First-principles data

Ac2Pt3Si (P6/mmm); r²SCAN; net magnetization: 0.00 μB per atom
CuO2Sn (P4mm), 2D sheet, 3-layer stack; DFT-LDA; cleavage energy: 0.48 J m-2
vulcanite copper(II) telluride (Pmmn); PBEsol with the coupling to phonons; electronic specific heat coefficient γ: 2.56 mJ/(mol K²)
cubic dicalcium germanide; DD-r²SCANH with spin-orbit coupling; calculated band-gap energy: 1.21 eV
B2 AlSc (Pm-3m); r²SCAN; formation energy: -0.48 eV per atom
FMoO3Rb (Cm), gap: HSE06; the Bethe-Salpeter equation (on r²SCAN's bands, from HSE06's gap); energy of the lowest optically active exciton (with Eg from HSE06): 3.52 eV
Zr4PtSi4 (C2/m); r²SCAN; net magnetization: 0.00 μB per atom
BeBrI (Pmm2); r²SCAN+rVV10; crystal density: 4.30 g cm⁻³; energy above the convex hull of competing phases: 56 meV per atom; E_coh: 3.10 eV per atom
Bi2Sb2S3Te3 (Cm), sheet, 1 layer; PET-OMAD-S+D3(BJ) (machine-learned potential); cleavage energy: 0.64 J m-2
2H-lanthanum(II) bromide (P6_3/mmc); r²SCAN+rVV10; crystal density: 4.89 g cm⁻³; energy above the convex hull of competing phases: 18 meV per atom
LiMn(PO4)(OH) (P-1); r²SCAN; crystal density: 3.34 g cm⁻³; energy above the convex hull of competing phases: -3 meV per atom; E_coh: 4.92 eV per atom
F6LuNa3 (Pc); r²SCAN; mean atomic volume: 13.6 Å³/atom
C2HfSi (P3m1); GGA-PBEsol; formation energy: -0.05 eV per atom
NbWO4 (Cmmm), (100) surface, 3.5 Å film; GGA-PBEsol; calculated band-gap energy: 0.00 eV
Sr2RuO3Cl (P4/nmm); r²SCAN+rVV10; crystal density: 5.41 g cm⁻³; energy above the convex hull of competing phases: 123 meV per atom; E_coh: 5.24 eV per atom; electronic density of states at the Fermi level N(EF): 0.23 per eV per atom
CsPo2Tl (I4/mcm); HSE; calculated band-gap energy: 0.50 eV
TaMoC2 (P-3m1); GGA-PBE; lowest zone-center optical phonon frequency (negative if imaginary): 138.1 cm⁻¹
(0001) BiCdCl6Li surface (P312), against: GaAs; r²SCAN+rVV10; E_vac − E_VBM (semilocal DFT): 8.14 eV; surface electron affinity χ from a semilocal functional: 4.80 eV
K6Pb7Tl2 (P1); HSE; calculated direct band gap: 0.52 eV
N4SSc5 (R-3m); r²SCAN; net magnetization: 0.00 μB per atom
CdFeO3 (R-3); r²SCAN; net magnetization: 0.80 μB per atom
BrCuSeTe (P2_1/c); r²SCAN+rVV10; crystal density: 5.46 g cm⁻³; energy above the convex hull of competing phases: -23 meV per atom; E_coh: 2.97 eV per atom
AlF6LiNa2 (Fm-3m); r²SCAN+rVV10; lowest optical phonon frequency ω_opt(Γ): -119 cm⁻¹; highest optical phonon frequency for q → 0 including the nonanalytic term: 731 cm⁻¹
CuAu-ordered InGaP2 (P-4m2); GGA-PBEsol; mean atomic volume: 22.6 Å³/atom
ordered Sn0.25Si0.75O2 (Immm); r²SCAN; directionally averaged hole effective mass (harmonic mean): 1.341 mₑ
potassium tetrafluoromanganate(III) (C2/c); r²SCAN; crystal density: 3.18 g cm⁻³; energy above the convex hull of competing phases: 25 meV per atom; E_coh: 4.25 eV per atom
TlLaMnO4 (P4/nmm), double counting: following, kelvin: 600; PBEsol+DMFT at 600 K, paramagnetic; band gap of the paramagnetic state from DMFT: 0.9 eV; largest long-lived local moment of the paramagnet along a single axis from dynamical mean-field theory: 2.9 Bohr magnetons; max. local √⟨m_z²⟩ (DMFT): 3.14 Bohr magnetons
AgAsSe2 (R-3m); HSE (remark: without LO-TO splitting); highest optical phonon frequency at Γ: 210 cm⁻¹
rock-salt calcium sulphide, uniaxial strain ε = -1.2% along [001]; GGA-PBEsol; calculated lowest direct band-gap energy E_dir: 2.965 eV [expt.: unstrained CaS (NaCl type, Fm-3m): smallest direct gap = 5.34 eV (single crystal, 2 K, direct gap at X point)]
Cl6HfZr2 (Cm); r²SCAN+rVV10; mean atomic volume: 21.2 Å³/atom
MnO5Ta3 (P-1); r²SCAN+U; mean atomic volume: 12.4 Å³/atom
KMgBr3 (Pnma); GGA-PBE; crystal density: 3.35 g cm⁻³; E_coh: 2.91 eV per atom